Simulation summary

MACE-MPA-0+D3(BJ) (machine-learned potential) gives triclinic ZrPtS4 (P-1, triclinic) a unit-cell volume of 487.8 Å³ and a number of formula units Z of 4.

rev-vdW-DF2 predicts that SnPtS2Te2 (P2/m) (remark: doubtful: it relaxed to a cell whose proportions differ from the given one's by over 8%) has a unit-cell volume (6 atoms) of 149.8 Å³ and a volume per atom of 24.96 Å³.

BLYP gives Nb2CAs MAX phase (P63/mmc) a unit-cell volume of 120.9 Å³ and a number of formula units Z of 2.

DFT (r2SCAN) predicts that Zr2Ni4ZnAl (P-3m1) has a unit-cell volume (8 atoms) of 115.0 Å³ and a volume per atom of 14.37 Å³.

DFT (r2SCAN) predicts that cubic Ni2Pd6H (Fm-3m, cubic) has a unit-cell volume of 464.8 Å³ and a number of atoms in the cell of 36.

EAM (force field) gives orthorhombic Ta3FePd (Cmme, orthorhombic) a unit-cell volume of 649.9 Å³, a number of atoms in the cell of 40 and a volume per atom of 16.25 Å³.

DFT (r2SCAN) predicts that K4RhO4 (C2/m) has a unit-cell volume of 335.3 Å³ and a number of atoms in the cell of 18.

MACE-MPA-0 (machine-learned potential) gives orthorhombic Cd3SSeTe (Imm2, orthorhombic) a unit-cell volume of 369.7 Å³ and a number of atoms in the cell of 12.

DFT (PBEsol) predicts that hexagonal Pd5In (P-62m, hexagonal) has a unit-cell volume (6 atoms) of 91.62 Å³.

SevenNet-l3i5 (machine-learned potential) predicts that cubic zirconium oxysulfide has a unit-cell volume (Z = 4) of 191.9 Å³.

PBE+SOC gives trigonal tellurium a unit-cell volume of 106.0 Å³, a number of atoms in the cell of 3 and a volume per atom of 35.32 Å³.

PET-OMat-S (machine-learned potential) gives trigonal Ga3PAsSb (P3m1, trigonal) a unit-cell volume of 149.0 Å³ and a number of formula units Z of 1.